First-principles data

CuAgBr2 [P-4m2, no. 115] was studied in HSE06 (remark: doubtful: the cell and its end members may not have kept one structure), where its energy of mixing from CuBr and AgBr in the F-43m structure equals 7.662 meV/atom.